DFT results

compound	symmetry	system	theory	remark	result
GaN (gallium nitride)	-	boron atom occupying a gallium lattice site complexed with interstitial hydrogen	DFT-HSE06	-	binding energy (positive if they attract) (Fermi level at the valence band's top) 1.42 eV; binding energy (positive if they attract) (Fermi level at mid-gap) 1.47 eV; binding energy (positive if they attract) (Fermi level at the conduction band's bottom) 0.74 eV; binding energy (positive if they attract) (between neutral defects) 1.47 eV
monoclinic HfO2	-	silicon atom occupying a hafnium lattice site complexed with a zirconium atom occupying a hafnium lattice site	DFT-HSE06	some electrons of Si_Hf–Zr_Hf(-2) may be the host's own; some electrons of Si_Hf(-2) may be the host's own	binding energy (positive if they attract) (Fermi level at the conduction band's bottom) -0.07 eV
Si	-	indium substitutional complexed with the silicon self-interstitial	DFT-HSE06	-	binding energy (positive if they attract) (In_Si(-1) + Si_i(+2) → In_Si–Si_i(+1)) 1.42 eV; binding energy (positive if they attract) (In_Si(-1) + Si_i(+1) → In_Si–Si_i(0)) 0.98 eV
monoclinic ZrO2	P21/c	N on O's site next to a vacancy of O	PBE0	-	binding energy (positive if they attract) (N_O(+2) + v_O(+2) → N_O–v_O(+4)) -0.29 eV; binding energy (positive if they attract) (N_O(-1) + v_O(+2) → N_O–v_O(+1)) 0.80 eV; binding energy (positive if they attract) (N_O(-1) + v_O(+1) → N_O–v_O(0)) 0.47 eV; binding energy (positive if they attract) (N_O(-1) + v_O(0) → N_O–v_O(-1)) 0.14 eV